DFT results

Crystal & Space group & Method & Result \\
\hline
tetragonal RbO$_{2}$H$_{2}$F & P$\bar{4}$2$_{1}$m & r²SCAN & nearest neighbours (O–H) 1.00 Å; nearest neighbours (H–F) 1.51 Å; nearest neighbours (Rb–F) 2.73 Å; nearest neighbours (Rb–O) 2.95 Å \\
trigonal BaMo(PO$_{4}$)$_{2}$ & P$\bar{3}$ & r2SCAN+U & nearest neighbours (P–O) 1.51 Å; nearest neighbours (Mo–O) 2.02 Å; nearest neighbours (Ba–O) 2.90 Å \\
wurtzite-stannite Cu$_{2}$MnGeSe$_{4}$ & - & r²SCAN & nearest neighbours (Ge–Se) 2.39 Å; nearest neighbours (Cu–Se) 2.40 Å; nearest neighbours (Mn–Se) 2.52 Å \\
KAg₂RhCl₆ (potassium silver rhodium chloride) & R3̄, #148 & r2SCAN+rVV10 & nearest neighbours (Rh–Cl) 2.35 Å; nearest neighbours (Ag–Cl) 2.65 Å; nearest neighbours (K–Cl) 3.09 Å \\
W2MoTe2Se4 & P-6m2 & r2SCAN+rVV10 & nearest neighbours (W–Se) 2.55 Å; nearest neighbours (Mo–Te) 2.69 Å \\
orthorhombic KCuAlF$_{6}$ & Pnma & r²SCAN & nearest neighbours (Al–F) 1.79 Å; nearest neighbours (Cu–F) 1.87 Å; nearest neighbours (K–F) 2.80 Å \\
SrVRuAs2 & I-4m2 & r²SCAN & nearest neighbours (Ru–As) 2.48 Å; nearest neighbours (V–As) 2.48 Å; nearest neighbours (Sr–As) 3.30 Å \\
rhombohedral Sr$_{3}$Ni$_{2}$Rh$_{7}$ & R$\bar{3}$m & r²SCAN & nearest neighbours (Ni–Rh) 2.50 Å; nearest neighbours (Rh–Rh) 2.67 Å; nearest neighbours (Sr–Ni) 3.10 Å; nearest neighbours (Sr–Rh) 3.12 Å \\